Simulation summary

formula; space group; theory; result
PaCoTlS₃; Cmcm, #63; r²SCAN; "principal component of the electric field gradient at the thallium site 3.71 ×10²¹ V/m²; EFG asymmetry parameter η at the Tl site 0.93; principal component of the electric field gradient at the cobalt site 6.10 ×10²¹ V/m²; EFG asymmetry parameter η at the Co site 0.36; absolute value of eQV_zz/h at the cobalt nucleus 61.9 MHz; highest nuclear quadrupole resonance frequency of cobalt 13.1 MHz"
VScTlCl₆; P-31c, #163; r²SCAN+U+rVV10; "principal component of the electric field gradient at the vanadium site 0.041 ×10²¹ V/m²; EFG asymmetry parameter η at the V site 0.00; absolute value of eQV_zz/h at the vanadium nucleus 0.052 MHz; highest nuclear quadrupole resonance frequency of vanadium 0.011 MHz; principal component of the electric field gradient at the chlorine site -6.22 ×10²¹ V/m²; EFG asymmetry parameter η at the Cl site 0.08"
Nb₄MnS₈; P6₃/mmc, #194; r²SCAN; "principal component of the electric field gradient at the manganese site -2.23 ×10²¹ V/m²; EFG asymmetry parameter η at the Mn site 0.00; absolute value of eQV_zz/h at the manganese nucleus 17.8 MHz; highest nuclear quadrupole resonance frequency of manganese 5.33 MHz"
CuTl₂RbCl₅; I422, #97; r²SCAN+U+rVV10; "principal component of the electric field gradient at the thallium site -9.45 ×10²¹ V/m²; EFG asymmetry parameter η at the Tl site 0.18; principal component of the electric field gradient at the copper site -17.4 ×10²¹ V/m²; EFG asymmetry parameter η at the Cu site 0.08; absolute value of eQV_zz/h at the copper nucleus 92.6 MHz; highest nuclear quadrupole resonance frequency of copper 46.3 MHz"